Calculated properties

DFT (r2SCAN) gives rhombohedral Sc2Zr2Ir3 (space group R-3m) (remark: metallic, and in good metals electrons carry most of the heat) a K/G of 2.33, a longitudinal sound velocity vL of 4.81 km s⁻¹, a vt of 2.51 km s⁻¹, an average sound speed v_avg of 2.81 km s⁻¹, a Debye temperature (ΘD) of 312 K and an amorphous limit of the lattice thermal conductivity of 0.76 W/(m K).
hybrid DFT (HSE06) predicts that WNi4Al3 (space group I4/mmm) (on the lattice of WRu4Al3) has an electronic DOS in a window of about ±0.2 eV centered on the Fermi energy of 0.388 states/eV per atom.
HSE06 + SOC gives valence-band holes in triclinic Ba3P4O13 (space group P-1) (remark: The holes are so heavy that they may hop rather than move in bands, which the calculation assumes) a maximum PF/τ at 300 K of 2.7 ×10¹⁰ W/(m K² s).
DFT (r2SCAN) predicts that CaFeAuP (space group P4/nmm) has a Fe 3d orbital occupancy per atom of 6.9, a centroid of the occupied Fe 3d PDOS (EF = 0) of -2.94 eV, an Au 5d orbital occupancy per atom of 9.8, a centroid of the occupied Au 5d PDOS (EF = 0) of -4.74 eV, a P 3p orbital occupancy per atom of 4.3 and a centroid of the occupied P 3p PDOS (EF = 0) of -4.15 eV.
r²SCAN+U predicts that trigonal MgMnAsO6 (space group P-31c) has a shear modulus of 69.6 GPa, a tensile modulus of 181 GPa, a Poisson's ratio (μ) of 0.30, a ρ of 4.66 g/cm^3, a hydrostatic bulk modulus of 139 GPa and an elastic anisotropy (universal index) of 0.85.
DFT (r2SCAN) predicts that cubic Sc12Cu6Ag (space group Im-3) has a B0 of 76 GPa.
r²SCAN with HSE06 band edges predicts that Ta vacancy in Sr2InTaO6 (space group C2/m) (remark: further charges may be stable) has a ZPL energy for electron capture by the -4 charge state of 3.31 eV, a Franck–Condon relaxation energy on electron trapping by the -4 charge state of 1.06 eV, an average phonon energy for electron capture in charge state -4 of 51 meV, a classical barrier height Eb for radiationless electron capture at defect charge -4 of 1.20 eV, a free-to-bound emission peak (radiative electron capture, initial q = -4) of 2.25 eV and a photoluminescence linewidth at 300 K for recombination of a conduction-band electron with the defect in charge state -4 of 0.63 eV.
r²SCAN+rVV10 gives monoclinic Ta4WSe10 (space group Cm) a ⟨V_Bader⟩(Ta) of 13.7 Å3, a ⟨V_Bader⟩(W) of 15.2 Å3 and a ⟨V_Bader⟩(Se) of 25.8 Å3.
DFT (r2SCAN) gives Y3IrGa3Ge2 (space group P-62m) a position of the reflectivity dip of 560 nm and a reflectance at the dip of 48 %.
Boltzmann equation in PET-MAD, on a structure that the potential relaxed and DFT didn't, with Rb's mass set to 39.1 gives RbInHf2N4 (space group R-3m) (temperature: 300, mass of: Rb, mass: 39.1) a MLIP-BTE ⟨κl⟩ at 300 K with one element assigned a different mass of 11.40 W/(m K), a lattice thermal conductivity along the most conductive direction at 300 K from the Boltzmann transport equation (machine-learned potential, atomic mass of one element changed) of 15.04 W/(m K), a phonon thermal conductivity κph in the lowest-κ direction at 300 K, from the Boltzmann equation with an ML potential and a modified mass for one element of 4.13 W/(m K), a ratio of κph along the most conductive direction to that along the least conductive at 300 K with one element assigned a different mass (Boltzmann transport, ML force field) of 3.64, an average κL at 300 K without isotope scattering (MLIP, BTE, one element's mass altered) of 11.53 W/(m K) and a mean frequency-normalised phonon broadening at 300 K from Boltzmann transport using an ML force field with one element's atomic mass artificially changed of 1.92 %.
DFT (r2SCAN) predicts that stannite-type CuZn2InS4 (temperature: 300 K) has an a-axis phonon thermal conductivity κph of 14 W/(m K), a lattice thermal conductivity κl in the b direction of 14 W/(m K) and a lattice thermal conductivity along the c axis of 13 W/(m K).
DFT (r2SCAN) gives CaMg6In4 (space group P-6m2) a B0 of 42 GPa.